DFT results

When C5H3N2S2 (P21) is calculated with r2SCAN+rVV10, the hole effective mass at 9 degrees from the crystallographic a direction is 0.61 m0, the hole effective mass m<sub>h</sub>* at 9° from the (001) normal is 5.5 m0 and the hole effective mass along b is 22 m0.
We ran r2SCAN+U on monoclinic Cr<sub>2</sub>O(PO<sub>4</sub>) (C2/c) and found that its hole effective mass along b is 6.3 m0, its hole effective mass at 2 degrees from the crystallographic a direction is 15 m0 and its hole effective mass m<sub>h</sub>* at 2° from the (001) normal is 37 m0.